Calculated properties

## Ta2Ca4O9 (P21/c)
r²SCAN results
lattice vibrational free energy at 50 K: 62 meV atom⁻¹
lattice vibrational free energy at 100 K: 61 meV atom⁻¹
lattice vibrational free energy at 200 K: 51 meV atom⁻¹
lattice vibrational free energy at 298 K: 34 meV atom⁻¹
lattice vibrational free energy at 600 K: -56 meV atom⁻¹
lattice vibrational free energy at 1000 K: -231 meV atom⁻¹

## Ga2CrMoO6 (C2/c)
r2SCAN+U results
lattice vibrational free energy at 50 K: 74 meV atom⁻¹
lattice vibrational free energy at 100 K: 73 meV atom⁻¹
lattice vibrational free energy at 200 K: 65 meV atom⁻¹
lattice vibrational free energy at 298 K: 52 meV atom⁻¹
lattice vibrational free energy at 600 K: -25 meV atom⁻¹
lattice vibrational free energy at 1000 K: -182 meV atom⁻¹

## CsBO2 (R-3c)
r²SCAN results
lattice vibrational free energy at 50 K: 88 meV atom⁻¹
lattice vibrational free energy at 100 K: 84 meV atom⁻¹
lattice vibrational free energy at 200 K: 67 meV atom⁻¹
lattice vibrational free energy at 298 K: 43 meV atom⁻¹
lattice vibrational free energy at 600 K: -62 meV atom⁻¹
lattice vibrational free energy at 1000 K: -251 meV atom⁻¹

## InNiTb (P-62m)
r²SCAN results
lattice vibrational free energy at 50 K: 21 meV atom⁻¹
lattice vibrational free energy at 100 K: 15 meV atom⁻¹
lattice vibrational free energy at 200 K: -11 meV atom⁻¹
lattice vibrational free energy at 298 K: -49 meV atom⁻¹
lattice vibrational free energy at 600 K: -209 meV atom⁻¹
lattice vibrational free energy at 1000 K: -480 meV atom⁻¹

## ScOBr (Pmmn)
r2SCAN+rVV10 results
lattice vibrational free energy at 50 K: 51 meV atom⁻¹
lattice vibrational free energy at 100 K: 48 meV atom⁻¹
lattice vibrational free energy at 200 K: 33 meV atom⁻¹
lattice vibrational free energy at 298 K: 10 meV atom⁻¹
lattice vibrational free energy at 600 K: -100 meV atom⁻¹
lattice vibrational free energy at 1000 K: -302 meV atom⁻¹

## CrVP2O8F2 (P-1)
r2SCAN+U results
lattice vibrational free energy at 50 K: 89 meV atom⁻¹
lattice vibrational free energy at 100 K: 88 meV atom⁻¹
lattice vibrational free energy at 200 K: 82 meV atom⁻¹
lattice vibrational free energy at 298 K: 69 meV atom⁻¹
lattice vibrational free energy at 600 K: -1 meV atom⁻¹
lattice vibrational free energy at 1000 K: -146 meV atom⁻¹

## SmLiO2 (P21/c)
r²SCAN results
lattice vibrational free energy at 50 K: 62 meV atom⁻¹
lattice vibrational free energy at 100 K: 61 meV atom⁻¹
lattice vibrational free energy at 200 K: 52 meV atom⁻¹
lattice vibrational free energy at 298 K: 35 meV atom⁻¹
lattice vibrational free energy at 600 K: -53 meV atom⁻¹
lattice vibrational free energy at 1000 K: -225 meV atom⁻¹

## Cu2Al2Se3S (C2)
r²SCAN results
lattice vibrational free energy at 50 K: 37 meV atom⁻¹
lattice vibrational free energy at 100 K: 33 meV atom⁻¹
lattice vibrational free energy at 200 K: 15 meV atom⁻¹
lattice vibrational free energy at 298 K: -12 meV atom⁻¹
lattice vibrational free energy at 600 K: -140 meV atom⁻¹
lattice vibrational free energy at 1000 K: -367 meV atom⁻¹

## Ba2TiO3(TeO3) (R3)
r²SCAN results
lattice vibrational free energy at 50 K: 50 meV atom⁻¹
lattice vibrational free energy at 100 K: 47 meV atom⁻¹
lattice vibrational free energy at 200 K: 31 meV atom⁻¹
lattice vibrational free energy at 298 K: 7 meV atom⁻¹
lattice vibrational free energy at 600 K: -106 meV atom⁻¹
lattice vibrational free energy at 1000 K: -313 meV atom⁻¹

## BaOCNI (Pnma)
r²SCAN results
lattice vibrational free energy at 50 K: 74 meV atom⁻¹
lattice vibrational free energy at 100 K: 69 meV atom⁻¹
lattice vibrational free energy at 200 K: 48 meV atom⁻¹
lattice vibrational free energy at 298 K: 19 meV atom⁻¹
lattice vibrational free energy at 600 K: -107 meV atom⁻¹
lattice vibrational free energy at 1000 K: -328 meV atom⁻¹

## Ga2BaSiSe6 (P1)
r2SCAN+rVV10 results
lattice vibrational free energy at 50 K: 30 meV atom⁻¹
lattice vibrational free energy at 100 K: 24 meV atom⁻¹
lattice vibrational free energy at 200 K: 1 meV atom⁻¹
lattice vibrational free energy at 298 K: -33 meV atom⁻¹
lattice vibrational free energy at 600 K: -178 meV atom⁻¹
lattice vibrational free energy at 1000 K: -431 meV atom⁻¹

## KGeON (Pca21)
r²SCAN results
lattice vibrational free energy at 50 K: 66 meV atom⁻¹
lattice vibrational free energy at 100 K: 64 meV atom⁻¹
lattice vibrational free energy at 200 K: 53 meV atom⁻¹
lattice vibrational free energy at 298 K: 34 meV atom⁻¹
lattice vibrational free energy at 600 K: -59 meV atom⁻¹
lattice vibrational free energy at 1000 K: -238 meV atom⁻¹

## Co2SrO4 (P21/m)
r2SCAN+U results
lattice vibrational free energy at 50 K: 75 meV atom⁻¹
lattice vibrational free energy at 100 K: 74 meV atom⁻¹
lattice vibrational free energy at 200 K: 68 meV atom⁻¹
lattice vibrational free energy at 298 K: 56 meV atom⁻¹
lattice vibrational free energy at 600 K: -17 meV atom⁻¹
lattice vibrational free energy at 1000 K: -168 meV atom⁻¹

## CuTeSeCl (P21/c)
r2SCAN+rVV10 results
lattice vibrational free energy at 50 K: 24 meV atom⁻¹
lattice vibrational free energy at 100 K: 18 meV atom⁻¹
lattice vibrational free energy at 200 K: -7 meV atom⁻¹
lattice vibrational free energy at 298 K: -43 meV atom⁻¹
lattice vibrational free energy at 600 K: -197 meV atom⁻¹
lattice vibrational free energy at 1000 K: -462 meV atom⁻¹

## Bi2Ba2O2S3 (C2/m)
r2SCAN+rVV10 results
lattice vibrational free energy at 50 K: 33 meV atom⁻¹
lattice vibrational free energy at 100 K: 28 meV atom⁻¹
lattice vibrational free energy at 200 K: 7 meV atom⁻¹
lattice vibrational free energy at 298 K: -25 meV atom⁻¹
lattice vibrational free energy at 600 K: -164 meV atom⁻¹
lattice vibrational free energy at 1000 K: -408 meV atom⁻¹